Calculated properties

formula & symmetry & method & result \\
\hline
KPu$_{2}$SnBr$_{8}$ & No. 10 & r²SCAN+rVV10 & magnitude of the Pu spin magnetic moment with spin-orbit coupling 5.02 μB; net spin moment with SOC 10.72 μB per formula unit \\
FeRh2Pt8 & C2/m & r²SCAN & magnitude of the Fe spin magnetic moment with spin-orbit coupling 3.51 μB; magnitude of the Rh spin magnetic moment with spin-orbit coupling 0.66 μB; magnitude of the Pt spin magnetic moment with spin-orbit coupling 0.28 μB; net spin moment with SOC 6.88 μB per formula unit \\
K3CaIrO6 & R-3c & r²SCAN & magnitude of the Ir spin magnetic moment with spin-orbit coupling 0.69 μB; net spin moment with SOC 1.85 μB per formula unit \\
RbBiAuCl$_{6}$ & No. 5 & r²SCAN+rVV10 & magnitude of the Au spin magnetic moment with spin-orbit coupling 0.44 μB \\
Tl6MnBr8 & Fm-3m & r²SCAN+U+rVV10 & magnitude of the Mn spin magnetic moment with spin-orbit coupling 4.59 μB \\
Cs3Y3PuS8 & R-3m & r²SCAN+rVV10 & magnitude of the Pu spin magnetic moment with spin-orbit coupling 3.80 μB; net spin moment with SOC 3.85 μB per formula unit \\
PuO2Cl2 & Pnma & r²SCAN+U & magnitude of the Pu spin magnetic moment with spin-orbit coupling 1.50 μB; net spin moment with SOC 1.88 μB per formula unit \\
CrNi3Pt4 & I4/mmm & r²SCAN & magnitude of the Cr spin magnetic moment with spin-orbit coupling 2.99 μB; magnitude of the Pt spin magnetic moment with spin-orbit coupling 0.24 μB; net spin moment with SOC 0.03 μB per formula unit \\
Ni$_{2}$MnSnO$_{6}$ & No. 146 & r²SCAN+U & magnitude of the Ni spin magnetic moment with spin-orbit coupling 1.67 μB; magnitude of the Mn spin magnetic moment with spin-orbit coupling 2.68 μB; net spin moment with SOC 3.00 μB per formula unit \\
CsCdCmTe$_{3}$ & No. 63 & r²SCAN+rVV10 & absolute local spin moment on curium including SOC 6.68 μB \\
K$_{3}$NpO$_{2}$F$_{5}$ & No. 141 & r²SCAN & magnitude of the Np spin magnetic moment with spin-orbit coupling 0.72 μB; net spin moment with SOC 0.91 μB per formula unit \\
BaYbMnSe3 & Cmcm & r²SCAN+rVV10 & magnitude of the Mn spin magnetic moment with spin-orbit coupling 4.04 μB \\